monoclinic GaTlSTe (Pm) by PET-OMat-S (machine-learned potential) (remark: doubtful: it relaxed to a cell whose proportions differ from the given one's by over 8%) => unit cell volume (Z = 2) 244.5 Å³
orthorhombic Mn5MgAs4 (Aea2) by r²SCAN => unit cell volume (40 atoms) 861.6 Å³, volume per atom 21.54 Å³
L-antimony(III) oxyfluoride (Pnma) by r²SCAN+D4 => unit cell volume (Z = 4) 196.6 Å³
orthorhombic tin disulfide (SnS2) (Ibam) by r²SCAN+rVV10 => unit cell volume 346.7 Å³, number of atoms in the cell 12
Co6RuNi (Pmm2) by GGA-PBEsol => unit cell volume (Z = 1) 85.96 Å³
monoclinic Ba2TeSe3 (Pc) by r²SCAN+rVV10 => unit cell volume 417.4 Å³, number of atoms in the cell 12
cubic BiMgLi2 (Fm-3m) by r²SCAN => unit cell volume (Z = 4) 333.3 Å³
monoclinic Bi2Au2CuK3 (C2/m) by r²SCAN+rVV10 => unit cell volume (Z = 2) 467.7 Å³, volume per atom 29.23 Å³
triclinic ReMo7Mg23CuN32 (P1) by r²SCANh => unit cell volume (Z = 1) 812.2 Å³
tetragonal CuGeP2 (I-42d) by GGA-PBEsol => unit cell volume (Z = 4) 293.9 Å³
tetragonal strontium titanate (SrTiO3) (P4mm) by LDA => unit cell volume (5 atoms) 57.16 Å³, volume per atom 11.43 Å³
tetragonal TiHf2N3 (I4/mmm) by HSE => unit cell volume (Z = 2) 131.6 Å³